Simulation summary

HfSiSe (P4/nmm) by PBE+D3(BJ)-ATM+SOC -> unit cell volume (6 atoms) 106.2 Å³, volume per atom 17.70 Å³
2H-SnS2 (P-3m1) by PBE+D3(BJ) -> cell volume V 67.55 Å³, number of formula units Z 1, volume per atom 22.52 Å³
Zr$_3$ZnIn$_2$ (#123) by r2SCAN -> cell volume V 124.3 Å³, number of formula units Z 1
PdAl (#198) by MACE-MPA-0 (machine-learned potential) -> cell volume V 117.0 Å³, number of atoms in the cell 8
TaNb$_3$P$_4$ (#5) by r2SCAN -> volume of the conventional unit cell 254.1 Å³, number of formula units Z 2
Zr3SSe3Te2 (P3m1) by r2SCAN+D3(BJ) -> cell volume 240.9 Å³, number of formula units Z 1
A15 Nb$_3$Pb by vdW-DF2 -> unit cell volume 166.2 Å³, number of formula units Z 2
Cr3Ir (Pm-3n) by r2SCAN -> conventional cell volume 97.66 Å³, number of formula units Z 2, volume per atom 12.21 Å³
Ga$_6$P$_5$Sb (#8) by MACE-MPA-0 (machine-learned potential) -> unit cell volume (Z = 2) 526.6 Å³, volume per atom 21.94 Å³
ScGa$_3$C (#221) by LDA -> volume of the conventional unit cell (5 atoms) 77.55 Å³, volume per atom 15.51 Å³
TiNbMoGa (#99) by PET-OMat-S (machine-learned potential) -> unit-cell volume 65.54 Å³, number of formula units Z 1
defect chalcopyrite CdIn$_2$Te$_4$ by PBE -> volume of the unit cell (Z = 2) 521.8 Å³
In$_2$AlGaP$_2$Sb$_2$ (#8) by r2SCAN -> cell volume 434.7 Å³, number of formula units Z 2, volume per atom 27.17 Å³
Ge2Sb2S5 (Cm) by LDA -> cell volume 396.8 Å³, number of formula units Z 2, volume per atom 22.04 Å³
Na2HfSe3 (R-3) by r2SCAN+rVV10 -> unit-cell volume (hexagonal axes) 843.8 Å³, number of atoms in the cell 36
MgHgPbSnTe$_4$ (#10) by MACE-MPA-0 (machine-learned potential) -> unit-cell volume 249.5 Å³, number of atoms in the cell 8
InGaO3 (R32) by PBE -> unit cell volume (hexagonal axes) 348.1 Å³, number of formula units Z 6
Hf$_4$N (#65) by PBEsol -> cell volume 181.0 Å³, number of formula units Z 2
Ir3InB2 (P-62m) by r2SCAN -> volume of the unit cell (Z = 1) 77.88 Å³, volume per atom 12.98 Å³
ZrSnS$_3$ (#11) by r2SCAN+rVV10 -> unit cell volume 240.1 Å³, number of atoms in the cell 10, volume per atom 24.01 Å³
NaBiSe$_2$ (#123) by MACE-MPA-0 (machine-learned potential) -> volume of the unit cell 106.0 Å³, number of formula units Z 1
scheelite-type SrMoO$_4$ by LDA+U -> unit cell volume 329.0 Å³, number of atoms in the cell 24, volume per atom 13.71 Å³
cubic perovskite CsCdF3 (Pm-3m) by PBEsol+D3 -> unit cell volume 87.91 Å³, number of atoms in the cell 5, volume per atom 17.58 Å³
ZrCoBC (#129) by r2SCAN -> cell volume (Z = 2) 84.32 Å³
Pb$_4$Sn$_3$S$_7$ (#44) by PET-OMat-S (machine-learned potential) -> conventional cell volume (28 atoms) 732.8 Å³, volume per atom 26.17 Å³
ReMn$_2$Ga (#225) by HSE06 (remark: doubtful: the cells may be in different spin or electronic states, so their differences needn't come from the stated change) -> conventional cell volume (Z = 4) 193.3 Å³, volume per atom 12.08 Å³
ordered Mg$_{0.5}$Zn$_{0.5}$O (#8) by rigid-ion Morse (force field) -> conventional cell volume 189.5 Å³, number of atoms in the cell 16
Ti$_4$Al$_3$ (#139) by MS0 -> volume of the conventional unit cell 232.6 Å³, number of formula units Z 2
Ti$_4$Mo (#87) by EAM (force field) -> cell volume (10 atoms) 172.4 Å³
ordered ZnSn$_{0.5}$Si$_{0.5}$O$_3$ (#146) by MACE-MPA-0+D3(BJ) (machine-learned potential) -> unit cell volume (hexagonal axes) 300.2 Å³, number of atoms in the cell 30
BaNiO3 (R-3m) by r2SCAN+U -> unit-cell volume (hexagonal axes) 761.4 Å³, number of formula units Z 12
In2ScAlN4 (I-4) by PBEsol -> volume of the unit cell 220.0 Å³, number of formula units Z 2, volume per atom 13.75 Å³